When Rh2HfGe (I4/mmm) is calculated with DFT-r2SCAN, the G is 56.7 GPa, the tensile modulus is 156 GPa, the Poisson's coefficient ν is 0.38, the density is 12.4 g/cc, the hydrostatic bulk modulus is 210 GPa and the universal elastic anisotropy index is 3.4.

We ran rigid-ion Morse (force field) on triclinic SrCaTi₄O₁₀ (P1) ((100) biaxial strain, ε = -2%) and found that its mean atomic volume is 12.7 Å³ per atom.